Calculated properties

When Rb2ZrClI3Br2 (space group Cm, monoclinic) is calculated with PET-MAD-S 1.6 (machine-learned potential), the cell volume is 693.8 Å³, the number of atoms in the cell is 18 and the volume per atom is 38.54 Å³.
When Ba5TaMo4O9F21 (space group P1, triclinic) is calculated with DFT-r2SCAN, the cell volume (Z = 1) is 585.2 Å³.
We ran SCAN0 on BeZn2Se2Te (space group P3m1, trigonal) and found that its cell volume is 134.2 Å³ and its number of atoms in the cell is 6.
When Ba2Au2Bi (space group Immm, orthorhombic) is calculated with r2SCAN+rVV10, the cell volume (Z = 2) is 309.0 Å³ and the volume per atom is 30.90 Å³.
When SrOsTeO6 (space group P312, trigonal) is calculated with DFT-r2SCAN, the cell volume is 129.7 Å³, the number of formula units Z is 1 and the volume per atom is 14.41 Å³.
We ran r2SCAN+D3(BJ) on wurtzite GaN (space group P63mc) and found that its cell volume is 45.36 Å³ and its number of formula units Z is 2.
When As2SO6 (space group P2_12_12, orthorhombic) is calculated with r2SCAN+rVV10, the cell volume (Z = 2) is 251.1 Å³.
When Mg2TeSe (space group R3m, rhombohedral) is calculated with r2SCAN+rVV10, the cell volume (hexagonal axes, 12 atoms) is 354.1 Å³.
When HgZn3S2Se2 (space group Pmm2) is calculated with PET-OMat-S (machine-learned potential), the cell volume is 187.7 Å³, the number of formula units Z is 1 and the volume per atom is 23.46 Å³.
When ZrNb2C2 (space group Immm, orthorhombic) is calculated with DFT-r2SCAN, the cell volume is 141.6 Å³, the number of formula units Z is 2 and the volume per atom is 14.16 Å³.
When Cs2TlCl5 (space group I4mm, tetragonal) is calculated with PET-MAD-S 1.6 (machine-learned potential), the cell volume (16 atoms) is 586.3 Å³ and the volume per atom is 36.65 Å³.
When Mg3BeN2O (space group P4/mmm, tetragonal) is calculated with DFT-r2SCAN, the cell volume (7 atoms) is 71.12 Å³ and the volume per atom is 10.16 Å³.
When Zr4Pt13Au3 (space group C2/m) is calculated with DFT-r2SCAN, the cell volume (Z = 4) is 1312 Å³.
When Nb2ZrC3 (space group Immm) is calculated with DFT-r2SCAN, the cell volume is 141.5 Å³ and the number of atoms in the cell is 12.
When ZrH4 (space group C2/c, monoclinic) is calculated with rev-vdW-DF2, the cell volume is 1940 Å³ and the number of formula units Z is 4.
We ran r2SCAN+D3(BJ) on TiTa2Nb3N6 (space group P3m1, trigonal) and found that its cell volume (12 atoms) is 126.4 Å³.